At the r2SCAN level, CrNi6In (space group P4/mmm) shows a formation energy per atom of -0.01 eV/atom.
At the r2SCAN level, Ti6GeN (space group R-3m) shows a ρλ along the worst axis of 30.7 ×10⁻¹⁶ Ω m².
According to r2SCAN, Nb8TlC4 (space group C2/m) has a density of 8.69 g/cm³, a ΔE vs. competing phases of 63 meV atom⁻¹, a cohesive energy of the solid of 6.94 eV/atom and a D(EF) of 0.46 per eV per atom.
According to r2SCAN, Pd5Pt6Sb (space group Immm) has a ρλ along the worst axis of 11.4 ×10⁻¹⁶ Ω m².
According to M06-2X, Cd5HgSe4Te2 (space group P3m1) (+4.5% axial strain along [11-20] at fixed cross-section) has a calculated bandgap energy of 2.81 eV.
At the r2SCAN level, Y2Zn3Si (space group Pmm2) shows an Y 4d PDOS at EF (states/eV/Y atom) of 1.09, a Zn 3d PDOS at EF (states/eV/Zn atom) of 0.015 and a Si 3p PDOS at EF (states/eV/Si atom) of 0.13.
At the r2SCAN level, ScAg2 (space group I4/mmm) shows a formation energy per atom of -0.29 eV/atom.
According to r2SCAN, TaRh3Al2 (space group P4/mmm) has a density of states at the Fermi energy including spin-orbit interaction of 0.30 per eV per atom and an E_coh (SOC) of 6.05 eV/atom.
At the HSE06 level, Ba2MoO4 (space group I4/mmm) shows a net spin moment of 0.00 μB per atom.
At the r2SCAN level, AlCr3VSe8 (space group R3m) shows an average Bader volume of Al of 6.7 Å³, an average Bader volume of Cr of 10.6 Å³, an average Bader volume of V of 10.3 Å³ and an average Bader volume of Se of 28.9 Å³.
According to r2SCAN, Ag3Zn6Ga2BO12 (space group I222) (ε_biax = +2.25% in the (010) plane, all other strains zero) has a ⟨dNN⟩ of 1.889 Å, a d_min(Zn–first shell) of 2.009 Å and a longest Zn–X distance (X = first-shell neighbor) of 2.044 Å.
At the r2SCAN level, Ca2Ir4AlSi3 (space group P-4m2) shows a Ca 3d PDOS at EF (states/eV/Ca atom) of 0.28, an Ir 5d PDOS at EF (states/eV/Ir atom) of 0.31, an Al 3p PDOS at EF (states/eV/Al atom) of 0.32 and a Si 3p PDOS at EF (states/eV/Si atom) of 0.28.
At the r2SCAN level, Co2Ni3Pt3 (space group Immm) shows a bulk modulus B of 231 GPa.
At the r²SCAN+U+rVV10 level, C2H6KO10P2V2 (space group P-1) shows a hole effective mass at 13° from [11−1] of 20 m_e.
At the r2SCAN level, Ba2InO3Cl (space group P4/nmm) (calculated at 300 K) shows a median mean free path of heat carriers of 18 nm, a median vg (heat carriers) of 2.1 km/s and a median lifetime of heat-carrying phonons of 8.7 ps.
According to r²SCAN+U, NiInGaF6 (space group P312) (calculated at 300 K) has a median group velocity vg of the heat carriers in the direction of maximum thermal conductivity of 1.5 km/s and a median τph (heat carriers, highest-κ direction) of 1.4 ps.
At the r2SCAN level, CsTlF3 (space group Fm-3m) shows an average Bader charge of Cs of 0.92 e, an average Bader charge of Tl of 1.39 e and an average Bader charge of F of -0.77 e.
According to r2SCAN, W2OsRh3 (space group P2/c) has a G of 178 GPa and a Young's modulus (Y) of 454 GPa.
At the r2SCAN level, Co2GaB (space group Cmcm) shows a density of 8.23 g/cm³, a ΔE vs. competing phases of 151 meV atom⁻¹, a cohesive energy of the solid of 4.71 eV/atom and a D(EF) of 0.43 per eV per atom.
According to r2SCAN, SnP2N4 (space group Cmm2) has a G of 70.4 GPa, a Young's modulus (Y) of 163 GPa, a Poisson ratio of 0.16, a density of 4.11 g/cm³, a bulk modulus under hydrostatic loading of 79.4 GPa and a universal anisotropy factor AU of 0.25.
According to PBEsol+DMFT, HfZrMoS6 (space group P312) has a largest persistent d-electron local moment in the paramagnet of 1.208 μ_B and a max. instantaneous d moment of 2.075 μ_B.
According to r2SCAN, Gd(OH)2Cl (space group P21/m) has a bulk modulus B of 55 GPa.
At the r²SCAN+U level, BaFeSi4O10 (space group P4/ncc) shows an average spin moment per Fe atom including induced moments of 4 μ_B.
At the r²SCAN+rVV10 level, Ba(OH)2·3H2O (space group Pnma) shows a bulk modulus B of 38 GPa.